r2SCAN predicts that TiVIr2 [Amm2, #38] has a magnetic moment of 0.0 μB per atom.
r2SCAN+rVV10 predicts that In4S3 [Pnnm, #58] (remark: without LO-TO splitting) has a highest zone-center phonon of 299 cm⁻¹.
r2SCAN gives TiVCo2Sb2 [I-42d, #122] a computed band gap of 0.0 eV.
r2SCAN gives Fe5GaAl2 [I4/mmm, #139] an interband ε2 (3 eV) of 11 and an interband ε2 (5 eV) of 7.4.
r2SCAN+rVV10 predicts that Cs2TlCl3 [R-3c, #167] has a field gradient Vzz (Cl) of 3.01 ×10²¹ V/m², a field gradient's asymmetry (Cl) of 0.31, a quadrupole coupling size (Cl) of 5.94 MHz and a highest NQR line (Cl) of 3.02 MHz.
HSE06 predicts that the Mg 2p3/2 photoelectron line of BaMg2Sb2 [P-3m1, #164] has a binding energy from the valence band top of 49.90 eV.
r2SCAN+rVV10 gives NaGaTeSe [I212121, #24] a density of 4.30 g/cm³, an energy above competing phases of 22 meV/atom and a cohesive energy of 3.18 eV/atom.
r2SCAN+U predicts that Zn3V4(PO4)6 [P-1] has a mean Bader charge (Zn) of 1.45 e, a mean Bader charge (V) of 2.05 e, a mean Bader charge (P) of 3.89 e and a mean Bader charge (O) of -1.50 e.
r2SCAN predicts that MgZrAl [P-62m, #189] has a nearest neighbours (Mg–Al) of 2.80 Å and a nearest neighbours (Zr–Al) of 2.97 Å.
r2SCAN+rVV10 gives DySBr [Pmmn, #59] a field gradient Vzz (S) of 0.74 ×10²¹ V/m², a field gradient's asymmetry (S) of 0.84, a quadrupole coupling size (S) of 1.25 MHz, a highest NQR line (S) of 0.693 MHz, a field gradient Vzz (Br) of -7.99 ×10²¹ V/m² and a field gradient's asymmetry (Br) of 0.35.
PBEsol gives ilmenite-type MgGeO3 [R-3] a bulk modulus of 178 GPa. As measured, MgGeO3 (R-3) has a bulk modulus of 195 GPa (ilmenite, diamond-anvil powder XRD).
HSE06 predicts that Rb4ThO4 [C2/m, #12] has a computed band gap of 2.3 eV.
HSE06 predicts that Sr2TaNbO6 [Fm-3m] has a computed band gap with spin-orbit coupling of 0.00 eV.
r2SCAN predicts that the 119Sn nuclear gamma resonance (NGR) spectrum of Ba6SnGe2 [Immm, #71] has a mean isomer shift against CaSnO3 or SnO2 of 1.95 mm/s.
r2SCAN+SOC predicts that electrons in the conduction band of tricalcium dinitride [C2/m, #12] has a Seebeck coefficient at 300 K (doping 1e+18 per cm³) of -347 μV/K, a Seebeck coefficient at 300 K (doping 1e+19 per cm³) of -163 μV/K and a Seebeck coefficient at 300 K (doping 1e+20 per cm³) of -47 μV/K.
r2SCAN+rVV10 gives cubic MgO(100) with a cubic HoAs(100) overlayer, coincidence cell 2 a shortest distance across of 2.30 Å and an interface dipole of 0.873 eV.
r2SCAN+rVV10 predicts that cubic RuAl(100) with an orthorhombic SrHfO3(010) overlayer (remark: this method missed its lab check) has a static permittivity of the film along the normal of 28.5.
r2SCAN+U predicts that Cs5LiFe2F12 [R-3m, #166] has a magnetic moment of 0.0 μB per atom.
HSE06+SOC gives the GaP/AlAs1−xPx (x = 0.375) heterojunction, pseudomorphic on AlAs0.4375P0.5625(001) an electron barrier from the first layer into the second of -0.225 eV, a hole barrier from the first layer into the second of 0.311 eV, a computed first layer's gap of 1.88 eV and a computed second layer's gap of 1.97 eV.
r2SCAN predicts that Pr2AuP2O [C2/m, #12] has a nearest neighbours (P–P) of 2.22 Å, a nearest neighbours (Pr–O) of 2.39 Å and a nearest neighbours (Au–P) of 2.41 Å.
r2SCAN+U gives Bi2FeGaO6 [P1, #1] an elastic constant (C45) of -5.3 GPa, an elastic constant (C46) of -7.3 GPa and an elastic constant (C56) of -21.9 GPa.
r2SCAN gives GdCoGe [Pnma, #62] a quadrupole coupling size (Co) of 50.0 MHz, a highest NQR line (Co) of 9.99 MHz, a field gradient Vzz (Ge) of -3.76 ×10²¹ V/m², a field gradient's asymmetry (Ge) of 0.51, a quadrupole coupling size (Ge) of 17.8 MHz and a highest NQR line (Ge) of 2.91 MHz.
PET-OMat-S (machine-learned potential) predicts that LaLu3Co2Sn5 [Cm, #8] has a transverse speed of sound in a polycrystal of 2.097 km/s and an elastic Debye temperature of 242.7 K.
r2SCAN gives Sc5CAs2 [Pbam, #55] a wavelength (dip in reflectance) of 560 nm and a reflectance (dip in reflectance) of 28 %.